Zr4PtCu (space group Cmmm, orthorhombic) by DFT-r2SCAN → copper electric field gradient (V_zz) -4.58 ×10²¹ V/m², EFG asymmetry (Cu) 0.05, magnitude of the Cu quadrupole coupling constant 24.3 MHz, highest nuclear quadrupole resonance frequency of copper 12.2 MHz
Sr3Ag2Sn2 (space group Pbcm, orthorhombic) by DFT-r2SCAN → silver electric field gradient (V_zz) 18.3 ×10²¹ V/m², EFG asymmetry (Ag) 0.13